Calculated properties

1. Mo$_5$Re$_3$ in Im$\bar{3}$m, No. 229: linear response in PBEsol electron-phonon coupling λ 1.23
2. Hf$_2$Ta$_5$In in P4/mmm, No. 123: linear response in PBEsol electron-phonon coupling λ 0.90